{"formula": "monoclinic NiV2O6·4H2O", "sg": "No. 15", "xc": "HSE06 hybrid DFT", "optical dielectric constant": 3.15, "refractive index (RI)": 1.77, "birefringence magnitude": 0.110, "reflectance in the transparent region below the gap": 0.078, "electronic polarizability [Å³ per formula unit]": 20.4}
{"formula": "monoclinic GaSbTe3", "sg": "No. 11", "xc": "r2SCAN and r2SCAN+rVV10", "optical dielectric constant": 16.4, "ε_ion": 28.4, "refractive index (RI)": 4.05, "birefringence magnitude": 0.848, "reflectance in the transparent region below the gap": 0.365, "electronic polarizability [Å³ per formula unit]": 33.2}
{"formula": "monoclinic CsSrSiO3(OH)", "sg": "No. 4", "xc": "r2SCANh", "optical dielectric constant": 2.63, "min. optical phonon freq. (Γ point) [cm-1]": 62, "highest Γ-point phonon frequency including LO–TO splitting [cm-1]": 2777}
{"formula": "rhombohedral MgIn3AsSe4", "sg": "No. 160", "xc": "r2SCAN meta-GGA", "optical dielectric constant": 6.16}
{"formula": "orthorhombic RbMnZrF7", "sg": "No. 63", "xc": "PBEsol+U", "optical dielectric constant": 2.39, "wavenumber of the softest optical phonon [cm-1]": 18, "highest Γ-point phonon frequency including LO–TO splitting [cm-1]": 589, "largest principal value of Z*(Zr) [e]": 4.71, "largest principal refractive index": 1.55}
{"formula": "monoclinic Sr2CrF8", "sg": "No. 12", "xc": "HSE06 hybrid DFT", "optical dielectric constant": 2.27, "refractive index (RI)": 1.51, "birefringence magnitude": 0.067, "reflectance in the transparent region below the gap": 0.041, "electronic polarizability [Å³ per formula unit]": 11.6}
{"formula": "monoclinic Zn2VIO7", "sg": "No. 7", "xc": "r2SCAN meta-GGA", "optical dielectric constant": 4.30, "ε_ion": 9.38, "refractive index (RI)": 2.07, "birefringence magnitude": 0.162, "reflectance in the transparent region below the gap": 0.122, "electronic polarizability [Å³ per formula unit]": 17.8}
{"formula": "orthorhombic KCa4(BO3)3", "sg": "No. 40", "xc": "HSE06 hybrid DFT", "optical dielectric constant": 2.89, "refractive index (RI)": 1.70, "birefringence magnitude": 0.037, "reflectance in the transparent region below the gap": 0.067, "electronic polarizability [Å³ per formula unit]": 18.2}
{"formula": "Zn3InAlO6", "sg": "R3m", "xc": "HSE06 hybrid DFT", "optical dielectric constant": 3.58, "refractive index (RI)": 1.89, "birefringence magnitude": 0.021, "reflectance in the transparent region below the gap": 0.095, "electronic polarizability [Å³ per formula unit]": 13.9}
{"formula": "tetragonal Cu2MgTiSe4", "sg": "No. 121", "xc": "HSE06 hybrid DFT", "optical dielectric constant": 7.74, "refractive index (RI)": 2.78, "birefringence magnitude": 0.231, "reflectance in the transparent region below the gap": 0.222, "electronic polarizability [Å³ per formula unit]": 30.1}
{"formula": "tetragonal LaVO4", "sg": "I41/amd", "xc": "HSE06 hybrid DFT", "optical dielectric constant": 3.68, "min. optical phonon freq. (Γ point) [cm-1]": 98, "highest Γ-point phonon frequency including LO–TO splitting [cm-1]": 966}
{"formula": "rhombohedral K4MnBr6", "sg": "No. 167", "xc": "r2SCAN+U+rVV10 and HSE06", "optical dielectric constant": 2.80, "ε_ion": 3.33, "refractive index (RI)": 1.67, "birefringence magnitude": 0.004, "reflectance in the transparent region below the gap": 0.063, "electronic polarizability [Å³ per formula unit]": 31.2}
{"formula": "PdRuF6", "sg": "R-3", "xc": "HSE06 hybrid DFT", "optical dielectric constant": 3.30, "refractive index (RI)": 1.82, "birefringence magnitude": 0.074, "reflectance in the transparent region below the gap": 0.084, "electronic polarizability [Å³ per formula unit]": 10.9}
{"formula": "tetragonal Si2BP", "sg": "No. 122", "xc": "r2SCAN meta-GGA", "optical dielectric constant": 10.3, "ε_ion": 1.49, "refractive index (RI)": 3.21, "birefringence magnitude": 0.076, "reflectance in the transparent region below the gap": 0.276, "electronic polarizability [Å³ per formula unit]": 11.0}
{"formula": "rhombohedral Ba2Sr(PO4)2", "sg": "No. 166", "xc": "r2SCAN meta-GGA", "optical dielectric constant": 3.07, "refractive index (RI)": 1.75, "birefringence magnitude": 0.007, "reflectance in the transparent region below the gap": 0.075, "electronic polarizability [Å³ per formula unit]": 18.0, "highest longitudinal-optic (LO) polar mode frequency [cm-1]": 1155}
{"formula": "C5H11MnNO6", "sg": "Cc", "xc": "HSE06 hybrid DFT", "optical dielectric constant": 2.34, "refractive index (RI)": 1.53, "birefringence magnitude": 0.048, "reflectance in the transparent region below the gap": 0.044, "electronic polarizability [Å³ per formula unit]": 16.3}
{"formula": "monoclinic MnPtS4", "sg": "No. 12", "xc": "HSE06 hybrid DFT", "optical dielectric constant": 13.3, "refractive index (RI)": 3.65, "birefringence magnitude": 1.431, "reflectance in the transparent region below the gap": 0.325, "electronic polarizability [Å³ per formula unit]": 21.7}
{"formula": "Mg2(PO4)Cl", "sg": "Pna21", "xc": "HSE06 hybrid DFT", "optical dielectric constant": 2.60, "refractive index (RI)": 1.61, "birefringence magnitude": 0.015, "reflectance in the transparent region below the gap": 0.055, "electronic polarizability [Å³ per formula unit]": 8.68}
{"formula": "nitratine (sodium nitrate)", "experimental value": "refractive index = 1.5 (nitratine, at 589 nm, mean refractive index), size of the birefringence = 0.248 (nitratite, at 589 nm)", "xc": "r2SCAN meta-GGA", "optical dielectric constant": 2.21, "ε_ion": 3.10, "refractive index (RI)": 1.49, "birefringence magnitude": 0.219, "reflectance in the transparent region below the gap": 0.038, "electronic polarizability [Å³ per formula unit]": 4.17}
{"formula": "triclinic Ba2Co(AsO4)2", "sg": "No. 2", "xc": "r2SCAN+U and HSE06", "optical dielectric constant": 2.90, "ε_ion": 6.06, "refractive index (RI)": 1.70, "birefringence magnitude": 0.076, "reflectance in the transparent region below the gap": 0.068, "electronic polarizability [Å³ per formula unit]": 19.8}
{"formula": "hexagonal cadmium bromide (CdBr2)", "sg": "No. 186", "experimental value": "CdBr2 (R-3m): refractive index = 1.866 (at 589 nm, least principal value)", "xc": "r2SCAN and r2SCAN+rVV10", "optical dielectric constant": 3.85, "ε_ion": 3.61, "refractive index (RI)": 1.96, "birefringence magnitude": 0.156, "reflectance in the transparent region below the gap": 0.106, "electronic polarizability [Å³ per formula unit]": 10.0}
{"formula": "monoclinic CdC4N2H4Cl2", "sg": "No. 12", "xc": "r2SCAN and r2SCAN+rVV10", "optical dielectric constant": 3.11, "ε_ion": 1.74, "refractive index (RI)": 1.76, "birefringence magnitude": 0.169, "reflectance in the transparent region below the gap": 0.076, "electronic polarizability [Å³ per formula unit]": 16.2}
{"formula": "tetragonal K2Na4Co2O5", "sg": "No. 136", "xc": "r2SCAN+U and HSE06", "remark": "has imaginary modes", "optical dielectric constant": 3.02, "refractive index (RI)": 1.74, "birefringence magnitude": 0.028, "reflectance in the transparent region below the gap": 0.072, "electronic polarizability [Å³ per formula unit]": 19.6, "highest longitudinal-optic (LO) polar mode frequency [cm-1]": 735}
{"formula": "orthorhombic Sr2ZnZrS5", "sg": "No. 36", "xc": "r2SCAN meta-GGA", "optical dielectric constant": 6.00, "ε_ion": 19.2, "refractive index (RI)": 2.45, "birefringence magnitude": 0.238, "reflectance in the transparent region below the gap": 0.176, "electronic polarizability [Å³ per formula unit]": 30.8}
{"formula": "CdZnO2", "sg": "Pmn21", "xc": "r2SCAN meta-GGA", "optical dielectric constant": 6.35, "ε_ion": 5.30, "refractive index (RI)": 2.52, "birefringence magnitude": 0.094, "reflectance in the transparent region below the gap": 0.187, "electronic polarizability [Å³ per formula unit]": 8.44}
{"formula": "rhombohedral alite (tricalcium silicate)", "experimental value": "refractive index = 1.718 (hatrurite, at 589 nm, along c), size of the birefringence = 0.006 (hatrurite, at 589 nm, approximate value, natural mineral)", "xc": "r2SCAN meta-GGA", "remark": "has imaginary modes", "optical dielectric constant": 3.03, "refractive index (RI)": 1.74, "birefringence magnitude": 0.004, "reflectance in the transparent region below the gap": 0.073, "electronic polarizability [Å³ per formula unit]": 12.0, "highest longitudinal-optic (LO) polar mode frequency [cm-1]": 1025}
{"formula": "monoclinic CaGeSiO5", "sg": "No. 15", "xc": "HSE06 hybrid DFT", "optical dielectric constant": 3.16, "refractive index (RI)": 1.78, "birefringence magnitude": 0.042, "reflectance in the transparent region below the gap": 0.078, "electronic polarizability [Å³ per formula unit]": 8.65}
{"formula": "trigonal MgSbAsO6", "sg": "No. 163", "xc": "HSE06 hybrid DFT", "optical dielectric constant": 3.41, "refractive index (RI)": 1.85, "birefringence magnitude": 0.197, "reflectance in the transparent region below the gap": 0.089, "electronic polarizability [Å³ per formula unit]": 10.3}
{"formula": "tetragonal Zn2TeSe", "sg": "No. 122", "xc": "r2SCAN and r2SCAN+rVV10", "optical dielectric constant": 7.20, "ε_ion": 2.79, "refractive index (RI)": 2.68, "birefringence magnitude": 0.012, "reflectance in the transparent region below the gap": 0.209, "electronic polarizability [Å³ per formula unit]": 16.2}
{"formula": "triclinic BiZrO4", "sg": "No. 2", "xc": "HSE06 hybrid DFT", "optical dielectric constant": 5.21, "refractive index (RI)": 2.28, "birefringence magnitude": 0.092, "reflectance in the transparent region below the gap": 0.153, "electronic polarizability [Å³ per formula unit]": 11.1}
{"formula": "rhombohedral MnTi(SO4)3", "sg": "No. 161", "xc": "r2SCAN+U and HSE06", "optical dielectric constant": 2.94, "ε_ion": 9.42, "refractive index (RI)": 1.71, "birefringence magnitude": 0.032, "reflectance in the transparent region below the gap": 0.069, "electronic polarizability [Å³ per formula unit]": 22.1}
{"formula": "hexagonal KZnBe3F9", "sg": "No. 188", "xc": "r2SCAN meta-GGA", "optical dielectric constant": 1.86, "ε_ion": 2.69, "refractive index (RI)": 1.36, "birefringence magnitude": 0.005, "reflectance in the transparent region below the gap": 0.024, "electronic polarizability [Å³ per formula unit]": 9.56}